Calculated properties

With HSE06+D3(BJ), we obtain for orthorhombic O4 Se1 Te1 (Pmm2, #25) (remark: doubtful: it includes the strain energy of another functional's geometry) an energy relative to the ordered Pmmn structure of 8.608 meV atom⁻¹.